DFT results

With r²SCAN + SOC, we obtain for mobile electrons in beta-hafnium nitride bromide a highest power factor over relaxation time (300 K) of 13 ×10¹⁰ W/(m K² s), a highest power factor over relaxation time (600 K) of 25 ×10¹⁰ W/(m K² s) and a highest power factor over relaxation time (900 K) of 38 ×10¹⁰ W/(m K² s).
With r²SCAN + SOC, we obtain for holes in the valence band of C6H6CaCl2N2O (space group Pc) (remark: The holes are so heavy that they may hop rather than move in bands, which the calculation assumes) a highest power factor over relaxation time (300 K) of 4.6 ×10¹⁰ W/(m K² s).
Calculations on holes in the valence band of 6-manganese tetraphosphide with r²SCAN + SOC (remark: The undoped crystal's own electrons and holes change the coefficient by 10 μV/K or more up to 10¹⁸ per cm³ at 600 K and up to 10¹⁹ at 900 K, and the second set's often at heavier doping and lower temperature too. Those values hang on the gap, and on giving electrons and holes the same relaxation time. r2SCAN usually makes a gap too narrow) yield a highest power factor over relaxation time (300 K) of 7.7 ×10¹⁰ W/(m K² s), a highest power factor over relaxation time (600 K) of 20 ×10¹⁰ W/(m K² s) and a highest power factor over relaxation time (900 K) of 31 ×10¹⁰ W/(m K² s).
With r²SCAN + SOC, we obtain for holes in the valence band of ordered GaSb0.75As0.25 (space group P-43m) (remark: The undoped crystal's own electrons and holes change the coefficient by 10 μV/K or more up to 10¹⁹ per cm³ at 300 K, up to 10¹⁹ at 600 K and up to 10²⁰ at 900 K, and the second set's often at heavier doping and lower temperature too. Those values, of which some even have their sign reversed, hang on the overlap, and on giving electrons and holes the same relaxation time. r2SCAN can close a real gap. HSE06 gives these bands a gap of 0.27 eV) a highest power factor over relaxation time (300 K) of 4.2 ×10¹⁰ W/(m K² s), a highest power factor over relaxation time (600 K) of 16 ×10¹⁰ W/(m K² s) and a highest power factor over relaxation time (900 K) of 36 ×10¹⁰ W/(m K² s).
Calculations on holes in the valence band of Cu2HgSiTe2Se2 (space group C2) with r²SCAN + SOC (remark: The undoped crystal's own electrons and holes change the coefficient by 10 μV/K or more up to 10¹⁹ per cm³ at 600 K and up to 10²⁰ at 900 K, and the second set's often at heavier doping and lower temperature too. Those values, of which some even have their sign reversed, hang on the gap, and on giving electrons and holes the same relaxation time. r2SCAN usually makes a gap too narrow. HSE06 gives these bands a gap of 0.76 eV) yield a highest power factor over relaxation time (300 K) of 8.7 ×10¹⁰ W/(m K² s), a highest power factor over relaxation time (600 K) of 30 ×10¹⁰ W/(m K² s) and a highest power factor over relaxation time (900 K) of 52 ×10¹⁰ W/(m K² s).
Calculations on mobile electrons in Sr3Ca3As4P2 (space group P-62m) with r²SCAN + SOC (remark: The undoped crystal's own electrons and holes change the coefficient by 10 μV/K or more up to 10¹⁸ per cm³ at 600 K and up to 10¹⁹ at 900 K, and the second set's often at heavier doping and lower temperature too. Those values hang on the gap, and on giving electrons and holes the same relaxation time. r2SCAN usually makes a gap too narrow. HSE06 gives these bands a gap of 0.65 eV) yield a highest power factor over relaxation time (300 K) of 17 ×10¹⁰ W/(m K² s), a highest power factor over relaxation time (600 K) of 49 ×10¹⁰ W/(m K² s) and a highest power factor over relaxation time (900 K) of 85 ×10¹⁰ W/(m K² s).
With HSE06 + SOC, we obtain for holes in Ag6Te2Se (space group C2/m) a highest power factor over relaxation time (300 K) of 4.8 ×10¹⁰ W/(m K² s), a highest power factor over relaxation time (600 K) of 16 ×10¹⁰ W/(m K² s) and a highest power factor over relaxation time (900 K) of 35 ×10¹⁰ W/(m K² s).
Calculations on holes in GaAl2Sb3 (space group Cc) with HSE06 + SOC yield a highest power factor over relaxation time (300 K) of 5.0 ×10¹⁰ W/(m K² s), a highest power factor over relaxation time (600 K) of 16 ×10¹⁰ W/(m K² s) and a highest power factor over relaxation time (900 K) of 32 ×10¹⁰ W/(m K² s).
With r²SCAN + SOC, we obtain for holes in the valence band of mercury(II) hydroxide nitrate (space group P2_1/c) (remark: The holes are so heavy that they may hop rather than move in bands, which the calculation assumes) a highest power factor over relaxation time (300 K) of 8.9 ×10¹⁰ W/(m K² s), a highest power factor over relaxation time (600 K) of 11 ×10¹⁰ W/(m K² s) and a highest power factor over relaxation time (900 K) of 9.8 ×10¹⁰ W/(m K² s).
With HSE06 + SOC, we obtain for holes in the valence band of cubic mercuric telluride (space group F-43m) a highest power factor over relaxation time (300 K) of 3.8 ×10¹⁰ W/(m K² s), a highest power factor over relaxation time (600 K) of 13 ×10¹⁰ W/(m K² s) and a highest power factor over relaxation time (900 K) of 28 ×10¹⁰ W/(m K² s).
With HSE06 + SOC, we obtain for holes in the valence band of selenium monosulfide (space group P1) a highest power factor over relaxation time (300 K) of 15 ×10¹⁰ W/(m K² s), a highest power factor over relaxation time (600 K) of 41 ×10¹⁰ W/(m K² s) and a highest power factor over relaxation time (900 K) of 59 ×10¹⁰ W/(m K² s).
With r²SCAN + SOC, we obtain for holes in the valence band of AuGe2S2 (space group C2/m) (remark: The undoped crystal's own electrons and holes change the coefficient by 10 μV/K or more up to 10²¹ per cm³ at 300 K, up to 10²¹ at 600 K and up to 10²¹ at 900 K, and the second set's often at heavier doping and lower temperature too. Those values hang on the overlap, and on giving electrons and holes the same relaxation time. r2SCAN can close a real gap. HSE06 gives these bands no gap) a highest power factor over relaxation time (900 K) of 7.1 ×10¹⁰ W/(m K² s).
Calculations on holes in the valence band of yttrium(III) nitrate (space group P2_1/c) with HSE06 + SOC (remark: The holes are so heavy that they may hop rather than move in bands, which the calculation assumes) yield a highest power factor over relaxation time (300 K) of 5.7 ×10¹⁰ W/(m K² s), a highest power factor over relaxation time (600 K) of 5.9 ×10¹⁰ W/(m K² s) and a highest power factor over relaxation time (900 K) of 5.5 ×10¹⁰ W/(m K² s).
Calculations on electrons in MgTa2O6 (space group P42/mnm) with r²SCAN + SOC yield a highest power factor over relaxation time (300 K) of 16 ×10¹⁰ W/(m K² s), a highest power factor over relaxation time (600 K) of 29 ×10¹⁰ W/(m K² s) and a highest power factor over relaxation time (900 K) of 38 ×10¹⁰ W/(m K² s).
With r²SCAN + SOC, we obtain for mobile electrons in kesterite Cu2BeSnSe4 (remark: The undoped crystal's own electrons and holes change the coefficient by 10 μV/K or more up to 10¹⁸ per cm³ at 600 K and up to 10¹⁹ at 900 K, and the second set's often at heavier doping and lower temperature too. Those values hang on the gap, and on giving electrons and holes the same relaxation time. r2SCAN usually makes a gap too narrow. HSE06 gives these bands a gap of 1.12 eV) a highest power factor over relaxation time (300 K) of 4.9 ×10¹⁰ W/(m K² s), a highest power factor over relaxation time (600 K) of 14 ×10¹⁰ W/(m K² s) and a highest power factor over relaxation time (900 K) of 25 ×10¹⁰ W/(m K² s).
With r²SCAN + SOC, we obtain for mobile electrons in Li5TaO5 (space group C2/m) a highest power factor over relaxation time (300 K) of 19 ×10¹⁰ W/(m K² s), a highest power factor over relaxation time (600 K) of 37 ×10¹⁰ W/(m K² s) and a highest power factor over relaxation time (900 K) of 54 ×10¹⁰ W/(m K² s).